Computed values

Compound & Symmetry & Method & Remark & Result \\
\hline
SnIrS & P21/c & HSE06 + spin-orbit coupling & - & intrinsic Seebeck coefficient at 600 K 134 uV/K; intrinsic Seebeck coefficient at 900 K 102 uV/K \\
PdS2 & C2/m & r2SCAN + spin-orbit coupling & The undoped crystal's own electrons and holes change the coefficient by 10 μV/K or more up to 10¹⁹ per cm³ at 300 K, up to 10²⁰ at 600 K and up to 10²⁰ at 900 K, and the second set's often at heavier doping and lower temperature too. Those values, of which some even have their sign reversed, hang on the gap, and on giving electrons and holes the same relaxation time. r2SCAN usually makes a gap too narrow. HSE06 gives these bands a gap of 0.84 eV & intrinsic Seebeck coefficient along the direction of highest electrical conductivity at 300 K -194 uV/K; intrinsic Seebeck coefficient along the direction of highest electrical conductivity at 600 K -124 uV/K; intrinsic Seebeck coefficient along the direction of highest electrical conductivity at 900 K -97 uV/K; intrinsic thermopower along the second most conductive direction at 300 K -205 uV/K; intrinsic thermopower along the second most conductive direction at 600 K -189 uV/K; intrinsic thermopower along the second most conductive direction at 900 K -185 uV/K \\